Computed values

formula & space group & case & theory & remark & magnetic moment per atom [μ_B/atom] \\
\hline
ScAlCO & R-3m & - & r2SCANh & - & 0.0 \\
Re₆LaGe₂ & P4/mmm, #123 & - & DFT-r2SCAN & - & 0.0 \\
Fe₂Sr₈O₇N₂ & C2/m, #12 & - & DFT-r2SCAN & - & 0.0 \\
V₂Er₃B₁₀ & P6/mmm, #191 & - & DFT-PBE & 4f moments left out & 0.0 \\
HgNaAs & P6₃/mmc, #194 & - & DFT-r2SCAN & - & 0.0 \\
CaNaP & P-62m, #189 & - & DFT-r2SCAN & - & 0.0 \\
SnIrAs & Pmn2₁, #31 & - & DFT-r2SCAN & - & 0.0 \\
Cu₃Ta₅Si₄ & Cm, #8 & - & DFT-PBE & - & 0.0 \\
MnVO4 & P2/c & - & r2SCAN+U & - & 0.7 \\
ZnCuNi & P4mm, #99 & - & DFT-r2SCAN & - & 0.0 \\
Nb₂Sr₂Ba₂O₉ & P-3, #147 & - & r2SCANh & - & 0.0 \\
AlCl3 & C2/m & - & r2SCAN+rVV10 & - & 0.0 \\
LaIrSn & P-62m & - & DFT-r2SCAN & - & 0.0 \\
Rb₂ZrO₃ (rubidium zirconate) & Pnma, #62 & - & DFT-r2SCAN & - & 0.0 \\
D022 vanadium trialuminide & - & - & DFT-PBE & - & 0.0 \\
La3BiO2S4 & P4/nmm & - & r2SCANh & - & 0.0 \\
Mn₇O₁₂ & Im-3, #204 & - & r2SCAN+U & - & 1.3 \\
Heusler GaNbRu₂ & Fm-3m, #225 & - & r2SCAN+rVV10 & - & 0.0 \\
BaRe₂O₈ (barium perrhenate) & C2/m, #12 & - & DFT-r2SCAN & - & 0.0 \\
SrCu4As2 & R-3m & - & DFT (LDA) & - & 0.0 \\
AgO (silver(II) oxide) & C2/m, #12 & - & DFT-PBE & - & 0.0 \\
Ti₂O₇C₂ & C2/m, #12 & - & r2SCAN+rVV10 & - & 0.0 \\
WCrO₄ & C2/m, #12 & - & r2SCAN+U & - & 0.0 \\
FeIrF6 & R-3 & - & DFT-r2SCAN & - & 0.0 \\
Pa₅SiSb₃ & P6₃/mcm, #193 & - & r2SCAN+rVV10 & the magnetic order is undecided & 0.2 \\
ordered Ti₀.₅Zr₀.₅Ni & Fm-3m, #225 & on the lattice of TiNi2Al & DFT (LDA) & - & 0.0 \\
Fe₂CuLi₇O₁₀ & C2, #5 & - & r2SCAN+U & - & 0.0 \\
TiZnMgO₄ & P4₃22, #95 & - & DFT-r2SCAN & - & 0.0 \\
Sr(OH)₂ (strontium hydroxide) & Pnma, #62 & - & DFT-r2SCAN & - & 0.0 \\
Rb2Fe4Se3S3 & Pm & - & r2SCAN+rVV10 & - & 0.0 \\
LaCaBaH₇ & P3m1, #156 & - & DFT-r2SCAN & - & 0.0 \\
HfWIr2Si2 & P21/m & - & DFT-r2SCAN & - & 0.1 \\